{"compound": "AlTaO4", "space_group": "Cmmm", "method": "PBEsol", "unit cell volume [Å³]": 124.2, "number of atoms in the cell": 12}
{"compound": "C15 ZrZn2", "method": "r²SCAN", "unit cell volume (24 atoms) [Å³]": 397.7}
{"compound": "Zn8N4HF3", "space_group": "C222", "method": "r²SCAN", "unit cell volume (32 atoms) [Å³]": 347.1}
{"compound": "SnIrO4", "space_group": "P2/c", "method": "r2SCAN+rVV10", "unit cell volume (Z = 2) [Å³]": 135.1}
{"compound": "dimorphite (As4S3)", "space_group": "Pnma", "method": "vdW-DF-cx", "unit cell volume (Z = 4) [Å³]": 708.4}
{"compound": "Ag2SnWO6", "space_group": "R-3", "method": "r²SCAN", "unit cell volume (hexagonal axes) [Å³]": 361.6, "number of atoms in the cell": 30}
{"compound": "InGaAsSb", "space_group": "Pm", "method": "r²SCAN", "unit cell volume (8 atoms) [Å³]": 230.0}
{"compound": "CaYIrZn", "space_group": "C2", "method": "HSE06", "unit cell volume (Z = 2) [Å³]": 186.1}
{"compound": "CuAg5Al9", "space_group": "C2", "method": "EAM (force field)", "remark": "doubtful: it relaxed to a cell whose proportions differ from the given one's by over 8%", "unit cell volume [Å³]": 491.6, "number of formula units Z": 2, "volume per atom [Å³]": 16.39}
{"compound": "Ba2In5Al2Ga", "space_group": "P-4m2", "method": "PET-OMAD-S (machine-learned potential)", "unit cell volume [Å³]": 265.9, "number of formula units Z": 1}
{"compound": "Fe7Pd", "space_group": "I4/mmm", "method": "LDA", "unit cell volume (16 atoms) [Å³]": 177.9}
{"compound": "CdMgS2", "space_group": "P4/mmm", "method": "TM", "unit cell volume [Å³]": 75.48, "number of formula units Z": 1, "volume per atom [Å³]": 18.87}
{"compound": "cubic K2SnCl6", "method": "r²SCAN", "unit cell volume (Z = 4) [Å³]": 998.8, "volume per atom [Å³]": 27.74}
{"compound": "Zn3Al2S6", "space_group": "R3", "method": "r²SCAN", "unit cell volume (hexagonal axes) [Å³]": 683.4, "number of formula units Z": 3}
{"compound": "Ba2PbSnO6", "space_group": "P4/mmm", "method": "PBE", "unit cell volume (10 atoms) [Å³]": 156.2}
{"compound": "Fe5CoPd3Pt", "space_group": "Pmm2", "method": "PBEsol", "unit cell volume (Z = 1) [Å³]": 128.2}
{"compound": "AlGa5N6", "space_group": "Cm", "method": "PBEsol", "unit cell volume [Å³]": 269.0, "number of atoms in the cell": 24}
{"compound": "CdZn3O4", "space_group": "Cm", "method": "PBEsol", "unit cell volume [Å³]": 205.9, "number of atoms in the cell": 16}
{"compound": "α-Zr", "space_group": "P63/mmc", "method": "r²SCAN", "unit cell volume (2 atoms) [Å³]": 47.02}
{"compound": "BiHfTaO6", "space_group": "P-31c", "method": "r²SCAN", "unit cell volume [Å³]": 247.1, "number of atoms in the cell": 18}
{"compound": "Co2TiSi2", "space_group": "I4/mmm", "method": "PBEsol", "unit cell volume (10 atoms) [Å³]": 124.7, "volume per atom [Å³]": 12.47}
{"compound": "Hf3O5", "space_group": "C2/m", "method": "r²SCAN", "unit cell volume [Å³]": 425.6, "number of formula units Z": 4}
{"compound": "LuCoGa5", "space_group": "P4/mmm", "method": "PBEsol", "unit cell volume (Z = 1) [Å³]": 113.5}
{"compound": "In5Ga2N7", "space_group": "I-4m2", "method": "PET-OMAD-S (machine-learned potential)", "unit cell volume [Å³]": 399.2, "number of formula units Z": 2}
{"compound": "BaPdO3", "space_group": "C2/m", "method": "CHGNet 0.3.0 (machine-learned potential)", "unit cell volume [Å³]": 312.9, "number of formula units Z": 4}
{"compound": "Hf2Pd2InSb", "space_group": "I-42d", "method": "r²SCAN", "unit cell volume [Å³]": 506.6, "number of atoms in the cell": 24, "volume per atom [Å³]": 21.11}
{"compound": "SrBeSi2S6", "space_group": "I4/mcm", "method": "r2SCAN+rVV10", "unit cell volume (40 atoms) [Å³]": 899.2, "volume per atom [Å³]": 22.48}
{"compound": "Al4PAsSb2", "space_group": "Amm2", "method": "HSE06", "unit cell volume [Å³]": 404.4, "number of formula units Z": 2}
{"compound": "MgSrF2", "space_group": "R-3m", "method": "vdW-DF3-opt1", "unit cell volume (hexagonal axes) [Å³]": 223.2, "number of formula units Z": 3, "volume per atom [Å³]": 18.60}
{"compound": "W3Ir5", "space_group": "Amm2", "method": "MACE-MPA-0 (machine-learned potential)", "unit cell volume (Z = 2) [Å³]": 237.2}
{"compound": "Li2MoTcO6", "space_group": "R3", "method": "r²SCAN", "unit cell volume (hexagonal axes) [Å³]": 300.9, "number of atoms in the cell": 30}
{"compound": "D022 VAl3", "space_group": "I4/mmm", "method": "HSE06", "unit cell volume (Z = 2) [Å³]": 115.0, "volume per atom [Å³]": 14.37}